First-principles data

We ran r2SCAN+rVV10 on Cs$_4$BiSbCl$_{12}$ [I4$_1$/amd, tetragonal] (T = 300 K) and found that its frequency below which phonons contribute 50% of κ$_L$ is 21 cm⁻¹ and its frequency below which phonons contribute 90% of κ$_L$ is 45 cm⁻¹.
When KCe$_2$Se$_3$ [P6$_3$/mmc, hexagonal] is calculated with r2SCAN+rVV10, the per-atom electron population of the occupied K(3p) states is 6.0, the potassium 3p band centre (filled states only, Fermi level at zero) is -15.06 eV, the per-atom electron population of the occupied Ce(5d) states is 1.9, the per-atom electron population of the occupied Ce(4f) states is 1.2, the cerium 4f band centre (filled states only, Fermi level at zero) is -0.69 eV and the per-atom electron population of the occupied Se(4p) states is 4.7.
When Ca$_2$AgRuO$_6$ [R3, rhombohedral] (T = 300 K) is calculated with DFT-r2SCAN, the cubic-to-harmonic force ratio in percent at classical thermal displacements is 19, the four-phonon share of heat-carrying phonon scattering in per cent is 6 and the percentage of lattice thermal conductivity from wave-like tunnelling is 10.
When yttrium tritelluride (YTe$_3$) [Cmcm, orthorhombic] is calculated with r2SCAN+rVV10, the V$_{zz}$(Y) is -0.53 ×10²¹ V/m² and the yttrium electric field gradient (EFG) asymmetry parameter is 0.35.
We ran DFT-r2SCAN on Ca$_3$Fe$_3$N$_5$ [P$\bar{1}$, triclinic] and found that its V/N is 13 Å³ per atom.
When TaNi$_2$Zn [Fm$\bar{3}$m, cubic] is calculated with DFT-r2SCAN, the bulk modulus K is 209 GPa.
We ran DFT-r2SCAN on Sc$_6$PN$_2$S$_3$ [C2/m, monoclinic] and found that its 450 nm reflectance is 23 %, its 550 nm reflectance is 20 %, its 633 nm reflectance is 22 % and its 650 nm reflectance is 23 %.
We ran r2SCAN+rVV10 with HSE06 band edges on a vacant bismuth site in BiIn$_2$GaS$_6$ [P2$_1$/m, monoclinic] and found that its ZPL of the conduction-band-to-defect transition (initial charge state -2) is 1.57 eV, its lattice reorganization energy λ (e⁻ capture, initial q = -2) is 0.79 eV, its mean phonon energy E$_{ph}$ for capture of an electron by the -2 charge state is 23 meV, its lower-bound estimate of the Huang–Rhys parameter S for electron trapping in charge state -2 is 33.8, its classical barrier for nonradiative electron capture in the -2 charge state is 0.19 eV and its peak emission energy E$_{em}$ for electron capture at charge -2 (if radiative) is 0.78 eV.
We ran r2SCAN+rVV10 on Cs$_3$SrSn$_2$Cl$_9$ [P$\bar{3}$m1, trigonal] and found that its hull distance is 43 meV/atom, its cohesive energy per atom is 3.55 eV per atom, its calculated density is 3.34 g cm⁻³ and its formation energy E$_f$ calculated with spin–orbit coupling (SOC) is -2.006 eV per atom.
In experiments on Zn (P63/mmc), the shear modulus is 37.9 GPa, the Poisson's ratio is 0.25 (298 K), the density is 7.1 g/cm³ (hexagonal) and the bulk modulus is 68.3 GPa (hcp, polycrystal). When hcp zinc metal is calculated with DFT-r2SCAN, the shear modulus μ is 44.4 GPa, the ν is 0.27, the calculated density is 7.57 g cm⁻³, the bulk modulus is 67.4 GPa and the universal elastic anisotropy index is 2.7.
We ran r2SCAN+rVV10 with HSE06 band edges on a vacant aluminum site in Ag$_2$GaAlSe$_4$ [I$\bar{4}$, tetragonal] (under the most favorable growth conditions for the defect) and found that its formation energy in the -3 charge state with the Fermi level at the valence band maximum is 5.01 eV.
When the (001) Sn$_2$GeF$_8$ surface [C2/m, monoclinic] (top layer Sn, then F) is calculated with r2SCAN+rVV10, the outward displacement of the outermost Sn atoms relative to the slab centre is -0.01 Å.
We ran r2SCAN+rVV10 on RbMgAuTe2 [Cmme] and found that its E$_f$ is -0.8 eV per atom.
When a neutral tellurium antisite on the phosphorus site in CoPTe [Pmn2$_1$, orthorhombic] (periodic cell with 24 atoms) is calculated with SG4, the density of states within about 0.4 eV of the Fermi energy is 0.383 states/eV per atom.
When Y$_2$ScP$_2$ [P4/mbm, tetragonal] is calculated with DFT-r2SCAN, the electronic density of states at the Fermi level N(E$_F$) is 0.77 per eV per atom.
Measurements on TiSi (orthorhombic, Pnma) find a formation enthalpy of -0.85 eV/atom. When titanium monosilicide (TiSi) [Cmcm, orthorhombic] is calculated with DFT-PBEsol, the E$_f$ is -0.9 eV per atom.